1. PdNi₂Nb₂ (space group P4/mbm, no. 127): r2SCAN meta-GGA Ni quadrupolar coupling constant C_Q (absolute value) 16.0 MHz, highest ν_NQR(Ni) 8.19 MHz, Pd-site V_zz 5.33 ×10²¹ V/m², η_Q(Pd) 0.00, Pd quadrupolar coupling constant C_Q (absolute value) 85.0 MHz, highest ν_NQR(Pd) 25.5 MHz
2. GaGeAsSe (space group P3m1): r²SCAN+rVV10 Ge quadrupolar coupling constant C_Q (absolute value) 22.1 MHz, highest ν_NQR(Ge) 3.68 MHz, As-site V_zz -11.0 ×10²¹ V/m², η_Q(As) 0.00, As quadrupolar coupling constant C_Q (absolute value) 82.7 MHz, highest ν_NQR(As) 41.3 MHz
3. Sn₂CuHf (space group P4/nmm, no. 129): r2SCAN meta-GGA Cu quadrupolar coupling constant C_Q (absolute value) 0.628 MHz, highest ν_NQR(Cu) 0.314 MHz
4. GaZnTa₄ (space group P4/mcc, no. 124): r2SCAN meta-GGA Zn quadrupolar coupling constant C_Q (absolute value) 7.50 MHz, highest ν_NQR(Zn) 2.25 MHz, Ga-site V_zz 6.58 ×10²¹ V/m², η_Q(Ga) 0.00, Ga quadrupolar coupling constant C_Q (absolute value) 27.2 MHz, highest ν_NQR(Ga) 13.6 MHz